Simulation summary

Crystal & Space group & Method & Result \\
\hline
palladium(II) sulfate (PdSO4) & C2/c & PET-OMAD-S (machine-learned potential) & lowest Γ-point phonon frequency excluding acoustic modes (imaginary reported as negative) 103.1 cm-1; orientation-averaged linear thermal expansion coefficient αL(300 K) 4.508 ppm/K; mode-averaged Grüneisen parameter at T = 300 K 0.192; Cp (300 K) 98.88 J/(mol K); absolute entropy at 298.15 K 107.70 J/(mol K) \\
MgB₂GeO₆ & R-3 & r²SCAN & lowest Γ-point phonon frequency excluding acoustic modes (imaginary reported as negative) 275.4 cm-1; orientation-averaged linear thermal expansion coefficient αL(300 K) 6.625 ppm/K; mode-averaged Grüneisen parameter at T = 300 K 1.152; Cp (300 K) 148.1 J/(mol K); absolute entropy at 298.15 K 110.4 J/(mol K) \\
chalcopyrite MgSiSb₂ & - & r²SCAN & lowest Γ-point phonon frequency excluding acoustic modes (imaginary reported as negative) 55.02 cm-1; orientation-averaged linear thermal expansion coefficient αL(300 K) 4.183 ppm/K; mode-averaged Grüneisen parameter at T = 300 K 0.486; Cp (300 K) 91.64 J/(mol K); absolute entropy at 298.15 K 136.96 J/(mol K) \\
pyrite-type Ir₃Te₈ & R-3 & r²SCAN & lowest Γ-point phonon frequency excluding acoustic modes (imaginary reported as negative) 56.64 cm-1; orientation-averaged linear thermal expansion coefficient αL(300 K) 8.281 ppm/K; mode-averaged Grüneisen parameter at T = 300 K 1.149; Cp (300 K) 269.7 J/(mol K); absolute entropy at 298.15 K 434.5 J/(mol K) \\
Mg₃AlB₈ & P6/mmm & r²SCAN & lowest Γ-point phonon frequency excluding acoustic modes (imaginary reported as negative) 113.6 cm-1; orientation-averaged linear thermal expansion coefficient αL(300 K) 8.637 ppm/K; mode-averaged Grüneisen parameter at T = 300 K 1.448; Cp (300 K) 194.2 J/(mol K); absolute entropy at 298.15 K 148.1 J/(mol K) \\
AlIn₂N₃ & Imm2 & PET-OMAD-S (machine-learned potential) & lowest Γ-point phonon frequency excluding acoustic modes (imaginary reported as negative) 105.3 cm-1; orientation-averaged linear thermal expansion coefficient αL(300 K) 3.717 ppm/K; mode-averaged Grüneisen parameter at T = 300 K 0.757; Cp (300 K) 110.28 J/(mol K); absolute entropy at 298.15 K 113.52 J/(mol K) \\
ZrRu2Sn & Fm-3m & PET-OMAD-S (machine-learned potential) & lowest Γ-point phonon frequency excluding acoustic modes (imaginary reported as negative) 184.7 cm-1; orientation-averaged linear thermal expansion coefficient αL(300 K) 7.221 ppm/K; mode-averaged Grüneisen parameter at T = 300 K 1.792; Cp (300 K) 94.68 J/(mol K); absolute entropy at 298.15 K 121.20 J/(mol K) \\
CuAl₅ & C2/m & r²SCAN & lowest Γ-point phonon frequency excluding acoustic modes (imaginary reported as negative) 110.5 cm-1; orientation-averaged linear thermal expansion coefficient αL(300 K) 17.14 ppm/K; mode-averaged Grüneisen parameter at T = 300 K 2.076; Cp (300 K) 141.42 J/(mol K); absolute entropy at 298.15 K 167.82 J/(mol K) \\
ordered Cd₀.₅Hg₀.₅Se & I-42d & r²SCAN & lowest Γ-point phonon frequency excluding acoustic modes (imaginary reported as negative) 22.00 cm-1; mode-averaged Grüneisen parameter at T = 300 K 0.301; Cp (300 K) 48.42 J/(mol K); absolute entropy at 298.15 K 94.46 J/(mol K) \\
TiMo₃ & P4/mmm & PBEsol & lowest Γ-point phonon frequency excluding acoustic modes (imaginary reported as negative) 152.9 cm-1; orientation-averaged linear thermal expansion coefficient αL(300 K) 5.816 ppm/K; mode-averaged Grüneisen parameter at T = 300 K 1.582; Cp (300 K) 94.40 J/(mol K); absolute entropy at 298.15 K 110.72 J/(mol K) \\
GaAl₃PN₃ & Pm & PET-OMAD-S (machine-learned potential) & lowest Γ-point phonon frequency excluding acoustic modes (imaginary reported as negative) 144.6 cm-1; orientation-averaged linear thermal expansion coefficient αL(300 K) 4.653 ppm/K; mode-averaged Grüneisen parameter at T = 300 K 0.879; Cp (300 K) 143.20 J/(mol K); absolute entropy at 298.15 K 123.12 J/(mol K) \\
MgRh₂Si & Fm-3m & PET-OMAD-S (machine-learned potential) & lowest Γ-point phonon frequency excluding acoustic modes (imaginary reported as negative) 193.1 cm-1; orientation-averaged linear thermal expansion coefficient αL(300 K) 10.12 ppm/K; mode-averaged Grüneisen parameter at T = 300 K 2.048; Cp (300 K) 90.92 J/(mol K); absolute entropy at 298.15 K 104.48 J/(mol K) \\